Simulation summary

Crystal, Symmetry, Functional, Result
C6H6CaCl2N2O, Pc, r2SCAN+rVV10 and r2SCAN, centre wavenumber of the strongest Raman band 73 cm^-1; Raman peak area percent (strongest line) 13; Raman scattering efficiency of the most intense mode 110 ×10⁻⁹ per cm per sr; Raman scattering efficiency dS/dΩ summed over all modes 800 ×10⁻⁹ per cm per sr; ⟨ε_∞⟩ 2.65
Ba3Al10GeO20, C2/m, r2SCAN, centre wavenumber of the strongest Raman band 650 cm^-1; Raman peak area percent (strongest line) 14; Raman scattering efficiency of the most intense mode 9.2 ×10⁻⁹ per cm per sr; Raman scattering efficiency dS/dΩ summed over all modes 67 ×10⁻⁹ per cm per sr; ⟨ε_∞⟩ 3.01
ZnInGaSe4, I-4, r2SCAN+rVV10 and r2SCAN, centre wavenumber of the strongest Raman band 142 cm^-1; Raman peak area percent (strongest line) 56; Raman scattering efficiency of the most intense mode 4100 ×10⁻⁹ per cm per sr; Raman scattering efficiency dS/dΩ summed over all modes 7400 ×10⁻⁹ per cm per sr; ⟨ε_∞⟩ 6.92
CaAlPO, Pmc21, r2SCAN, centre wavenumber of the strongest Raman band 384 cm^-1; Raman peak area percent (strongest line) 27; Raman scattering efficiency of the most intense mode 170 ×10⁻⁹ per cm per sr; Raman scattering efficiency dS/dΩ summed over all modes 620 ×10⁻⁹ per cm per sr; ⟨ε_∞⟩ 4.98
La2ZnPtO6, P21/c, r2SCAN, centre wavenumber of the strongest Raman band 638 cm^-1; Raman peak area percent (strongest line) 38; Raman scattering efficiency of the most intense mode 1800 ×10⁻⁹ per cm per sr; Raman scattering efficiency dS/dΩ summed over all modes 4900 ×10⁻⁹ per cm per sr; ⟨ε_∞⟩ 5.76
Ba3PtAl10O20, C2/m, r2SCAN, centre wavenumber of the strongest Raman band 682 cm^-1; Raman peak area percent (strongest line) 26; Raman scattering efficiency of the most intense mode 70 ×10⁻⁹ per cm per sr; Raman scattering efficiency dS/dΩ summed over all modes 270 ×10⁻⁹ per cm per sr; ⟨ε_∞⟩ 3.19
KSr(CO3)F (potassium strontium fluorocarbonate), P-6m2, r2SCAN, centre wavenumber of the strongest Raman band 104 cm^-1; Raman peak area percent (strongest line) 76; Raman scattering efficiency of the most intense mode 110 ×10⁻⁹ per cm per sr; Raman scattering efficiency dS/dΩ summed over all modes 140 ×10⁻⁹ per cm per sr; ⟨ε_∞⟩ 2.25
AlB2-type zirconium boride, -, r2SCAN, centre wavenumber of the strongest Raman band 775 cm^-1
Sr3InRhO6, R-3c, r2SCAN, centre wavenumber of the strongest Raman band 462 cm^-1; Raman peak area percent (strongest line) 49; Raman scattering efficiency of the most intense mode 310 ×10⁻⁹ per cm per sr; Raman scattering efficiency dS/dΩ summed over all modes 620 ×10⁻⁹ per cm per sr; ⟨ε_∞⟩ 4.52
Bi3ScO6, R-3, r2SCAN, centre wavenumber of the strongest Raman band 99 cm^-1; Raman peak area percent (strongest line) 35; Raman scattering efficiency of the most intense mode 1200 ×10⁻⁹ per cm per sr; Raman scattering efficiency dS/dΩ summed over all modes 3500 ×10⁻⁹ per cm per sr; ⟨ε_∞⟩ 5.44